1. Ir2WTa (space group P4/mmm): r2SCAN meta-GGA D(E_F) 0.63 per eV per atom
2. TaCuAg2Te4 (space group P-42m): r2SCAN meta-GGA (remark: signs depend on the cell's orientation) second harmonic generation (SHG) coefficient d14 10.7 pm/V